Ca3UO6 (tricalcium uranate) (R-3, rhombohedral)
functional: r²SCAN
vibrational entropy at 50 K: 11 J/(mol K)
vibrational entropy at 100 K: 46 J/(mol K)
vibrational entropy at 200 K: 133 J/(mol K)
vibrational entropy at 298 K: 207 J/(mol K)
vibrational entropy at 600 K: 362 J/(mol K)
vibrational entropy at 1000 K: 485 J/(mol K)

amorphous Si29.3Y9.8O36.6N24.4
functional: r2SCAN+rVV10
remark: a learned potential made the glass
vibrational entropy at 300 K: 1.71 k_B per atom
zero-point energy (ZPE): 97.1 meV/atom

ZrMg6Y (P4/mmm, tetragonal)
functional: r²SCAN
energy above hull (E_hull): 21 meV/atom
cohesive energy Ec: 2.55 eV atom⁻¹
density of states at the Fermi energy: 0.24 per eV per atom
bare Sommerfeld coefficient: 4.56 mJ/(mol K²)
crystal density: 2.86 g/cm^3

Fe2Si (diiron silicide) (P-3m1, trigonal)
functional: r²SCAN
Cp(300 K): 66.6 J/(mol K)
specific heat c at T = 300 K: 0.476 J/(g K)
electronic specific heat Cel: 0.6 J/(mol K)

AlAg3Sc4 (R-3m, rhombohedral)
functional: r²SCAN
energy above hull (E_hull): 3 meV/atom
cohesive energy Ec: 3.86 eV atom⁻¹
density of states at the Fermi energy: 0.71 per eV per atom
bare Sommerfeld coefficient: 13.36 mJ/(mol K²)
crystal density: 5.54 g/cm^3

PdWNb14 (Cmmm, orthorhombic)
functional: r²SCAN
energy above hull (E_hull): 21 meV/atom
cohesive energy Ec: 6.43 eV atom⁻¹
density of states at the Fermi energy: 0.94 per eV per atom
bare Sommerfeld coefficient: 35.4 mJ/(mol K²)
crystal density: 9.37 g/cm^3
energy of formation including the spin-orbit interaction: -0.043 eV atom⁻¹

HfTi2O (Cmmm)
functional: PBEsol
lowest optical-branch frequency at the BZ center (negative for an imaginary mode): 156.8 1/cm
mean linear thermal expansivity at 300 K: 7.468 ×10⁻⁶ K⁻¹
Grüneisen parameter at 300 K: 1.426
constant-pressure heat capacity at 300 K: 87.40 J/(mol K)
S(298.15 K): 96.88 J/(mol K)

Mo2In2O9 (P21/m, monoclinic)
functional: PET-MAD, harmonic, on a structure that the potential relaxed and DFT didn't
upper-to-lower edge frequency ratio of the lowest phonon band gap (machine-learning potential, 1 if no gap): 1.03
zero-point energy from a machine-learned potential: 68.8 meV/atom
vibrational entropy at 298 K from a machine-learning potential: 291 J/(mol K)

Ta2TiB2 (P4/mbm, tetragonal)
functional: r2SCAN+DMFT at 600 K with a fixed double counting
magnetic-ion share of the DMFT DOS at the gap edge where that share is smaller (0 if gapless or if a wide band sets the gap): 0.00 %
electronic heat capacity coefficient by DMFT: 7.65 mJ/(mol K²)

Ga5AuCo4 (P4/mmm, tetragonal)
functional: PBEsol+DMFT
γ: 26.28 mJ/(mol K²)

Bi3Sr4 (I-43d, cubic)
functional: r2SCAN+rVV10
energy above hull (E_hull): 22 meV/atom
cohesive energy Ec: 3.30 eV atom⁻¹
density of states at the Fermi energy: 0.81 per eV per atom
bare Sommerfeld coefficient: 13.30 mJ/(mol K²)
crystal density: 6.29 g/cm^3
energy of formation including the spin-orbit interaction: -1.113 eV atom⁻¹

BiAsO3 (Pna21)
functional: a learned potential, harmonic, at constant volume, on a structure that the potential relaxed and DFT didn't
constant-volume heat capacity CV at 298 K (MLIP, harmonic approximation): 98.0 J/(mol K)

AlPtRuTi (P4mm, tetragonal)
functional: PBEsol
lowest optical-branch frequency at the BZ center (negative for an imaginary mode): 127.6 1/cm
mean linear thermal expansivity at 300 K: 8.647 ×10⁻⁶ K⁻¹
linear thermal expansion coefficient perpendicular to the c axis at 300 K: 7.983 ×10⁻⁶ K⁻¹
linear thermal expansivity along c at 300 K: 9.976 ×10⁻⁶ K⁻¹
Grüneisen parameter at 300 K: 2.080
constant-pressure heat capacity at 300 K: 94.40 J/(mol K)

MoPt4 (I4/m)
functional: PBEsol+DMFT
γ: 10.200 mJ/(mol K²)

La8NSe4S3 (R-3m, rhombohedral)
functional: r2SCAN+rVV10
energy above hull (E_hull): 22 meV/atom
cohesive energy Ec: 5.91 eV atom⁻¹
density of states at the Fermi energy: 0.45 per eV per atom
bare Sommerfeld coefficient: 17.0 mJ/(mol K²)
crystal density: 6.18 g/cm^3

GaY3N (Pm-3m, cubic)
functional: r²SCAN
energy above hull (E_hull): 0.0 meV/atom
cohesive energy Ec: 5.12 eV atom⁻¹
density of states at the Fermi energy: 0.37 per eV per atom
bare Sommerfeld coefficient: 4.35 mJ/(mol K²)
crystal density: 5.48 g/cm^3